Calculated properties

BaTiIrGa (F-43m) | PBEsol (remark: without LO-TO splitting) | highest Γ-point phonon frequency: 178 1/cm
rutile-type ruthenium oxide, +3% biaxial strain in (110), no Poisson relaxation | r²SCAN (remark: without LO-TO splitting) | highest Γ-point phonon frequency: 656 1/cm [observed: unstrained RuO2 (rutile, P42/mnm): highest zone-centre phonon 716 cm⁻¹ (single crystal, B2g, highest of Raman-active modes only, Raman scattering)]
monoclinic In₃GaP₃Sb (Cm) | PBEsol (remark: without LO-TO splitting) | highest Γ-point phonon frequency: 307 1/cm
hexagonal Al₃PdCa₃Ge₂ (P6̄2m) | MACE-MPA-0 (machine-learned potential) (remark: without LO-TO splitting) | highest Γ-point phonon frequency: 276 1/cm
trigonal Fe₄CaBaO₈ (P3̄1m) | PBEsol+U (remark: without LO-TO splitting) | highest Γ-point phonon frequency: 787 1/cm
rhombohedral Be₂Cd₃S₄Te (R3m) | PBEsol (remark: without LO-TO splitting) | highest Γ-point phonon frequency: 612 1/cm
trigonal WAlYS₆ (P312) | PET-MAD-S 1.6 (machine-learned potential) (remark: without LO-TO splitting) | highest Γ-point phonon frequency: 419 1/cm
orthorhombic Ag₂BaSiSe₂Te₂ (Fmm2) | SOGGA (remark: without LO-TO splitting) | highest Γ-point phonon frequency: 412 1/cm